Al5Se8 (F-43m, no. 216)
functional: PET-OMat-S (machine-learned potential)
cell volume: 1165 Å³
number of formula units Z: 4